DFT results

At the Stillinger-Weber (force field) level, Zn$_{8}$Se$_{3}$STe$_{4}$ [I-4m2] shows a unit cell volume (32 atoms) of 808.7 Å³ and a volume per atom of 25.27 Å³.
According to PET-OMat-S (machine-learned potential), Zr2PdPtGeSi [Pmm2] has a unit cell volume of 116.2 Å³ and a number of atoms in the cell of 6.
According to MACE-MPA-0 (machine-learned potential), ZnAg$_{2}$MgCa [F222] has a unit cell volume of 442.9 Å³ and a number of atoms in the cell of 20.
According to OFR2, Al$_{3}$Ni$_{5}$ [Cmmm] has a unit cell volume (Z = 2) of 180.4 Å³ and a volume per atom of 11.27 Å³.
According to SCAN, AuYTe$_{2}$ [P-3m1] has a unit cell volume (Z = 1) of 109.9 Å³ and a volume per atom of 27.48 Å³.
At the HSE06 hybrid DFT level, cubic SiP$_{2}$ shows a unit cell volume (12 atoms) of 184.6 Å³.
According to DFT (PBEsol), BAlP2 [R3m] has a unit cell volume (hexagonal axes, 12 atoms) of 190.0 Å³.
According to r2SCAN meta-GGA, Be$_{3}$Ni$_{8}$Mn$_{2}$Th$_{4}$Si$_{3}$As$_{4}$N$_{4}$ [I4/mmm] has a unit cell volume (Z = 2) of 824.3 Å³ and a volume per atom of 14.72 Å³.
According to PET-MAD-S 1.6 (machine-learned potential), B$_{12}$PbGe [P4/mmm] has a unit cell volume (14 atoms) of 143.0 Å³ and a volume per atom of 10.21 Å³.
At the r2SCAN meta-GGA level, AuLa$_{4}$N$_{2}$ [Cmcm] shows a unit cell volume (28 atoms) of 667.0 Å³.
According to r²SCAN+rVV10, Sn$_{3}$TiO$_{5}$ [P2$_{1}$/c] has a unit cell volume (Z = 8) of 1203 Å³.
According to r2SCAN meta-GGA, Mo$_{2}$Nb$_{5}$Ta$_{5}$ [P4/mmm] has a unit cell volume of 210.5 Å³ and a number of formula units Z of 1.
According to DFT (PBE), A15 Cr$_{3}$Si has a unit cell volume of 91.78 Å³ and a number of formula units Z of 2.
At the DFT (PBEsol) level, hexagonal close-packed Al shows a unit cell volume of 32.63 Å³, a number of atoms in the cell of 2 and a volume per atom of 16.31 Å³.
According to MACE-MPA-0 (machine-learned potential), Al$_{4}$FeHgS$_{8}$ [F-43m] has a unit cell volume of 1066 Å³ and a number of atoms in the cell of 56.
According to r2SCAN meta-GGA, K$_{2}$ZrB$_{2}$O$_{6}$ [R-3m] has a unit cell volume (hexagonal axes, Z = 3) of 424.1 Å³.
At the r2SCAN meta-GGA level, Na$_{2}$Ge$_{4}$O$_{9}$ [C2] shows a unit cell volume of 353.7 Å³, a number of atoms in the cell of 30 and a volume per atom of 11.79 Å³.
According to PET-MAD-S 1.6+D3(BJ) (machine-learned potential), LiRbCsSb [P2$_{1}$/m] has a unit cell volume of 319.0 Å³ and a number of atoms in the cell of 8.
At the HSE06 hybrid DFT level, B2 AuSc shows a unit cell volume of 39.06 Å³ and a number of atoms in the cell of 2.
According to r2SCAN meta-GGA, Ti$_{6}$C$_{2}$N [P4$_{2}$/mnm] has a unit cell volume (Z = 2) of 230.9 Å³ and a volume per atom of 12.83 Å³.
According to r2SCAN meta-GGA, Sn$_{2}$BeMgP$_{4}$ [I-4] has a unit cell volume (16 atoms) of 357.3 Å³.
At the PBEsol+U+D4 level, Zn$_{2}$SeS [P-4m2] shows a unit cell volume of 164.1 Å³ and a number of formula units Z of 2.
According to r²SCAN+rVV10, (OF2)(PF5) [P21] has a unit cell volume (Z = 2) of 237.1 Å³.
According to r2SCAN meta-GGA, ordered InGa0.5Al0.5O3 [Cm, #8] has a unit cell volume of 232.5 Å³ and a number of atoms in the cell of 20.
At the PET-OMat-S+D3(BJ) (machine-learned potential) level, InGa3Se3S [Pm] shows a unit cell volume of 398.9 Å³ and a number of formula units Z of 2.
At the r2SCAN meta-GGA level, HfZr3O8 [C2/m] shows a unit cell volume (24 atoms) of 261.8 Å³ and a volume per atom of 10.91 Å³.
According to DFT (PBEsol), Co$_{3}$Mo$_{2}$Si$_{4}$ [Imm2] has a unit cell volume of 242.8 Å³ and a number of formula units Z of 2.
According to DFT (PBE), marcasite-type FeP$_{2}$ [Pnnm] has a unit cell volume (6 atoms) of 76.89 Å³.
At the r2SCAN meta-GGA level, Ga$_{8}$Fe$_{17}$V$_{7}$ [I4mm] shows a unit cell volume of 778.9 Å³, a number of atoms in the cell of 64 and a volume per atom of 12.17 Å³.
At the r²SCAN+rVV10 level, Be$_{3}$ZnTe$_{4}$ [P-43m] shows a unit cell volume of 190.5 Å³, a number of formula units Z of 1 and a volume per atom of 23.81 Å³.
According to MACE-MPA-0 (machine-learned potential), Ta$_{2}$AgLiO$_{6}$ [R3] has a unit cell volume (hexagonal axes) of 357.4 Å³ and a number of atoms in the cell of 30.
At the DFT (PBEsol) level, CuYBaTe$_{3}$ [Cmcm] shows a unit cell volume of 716.2 Å³, a number of atoms in the cell of 24 and a volume per atom of 29.84 Å³.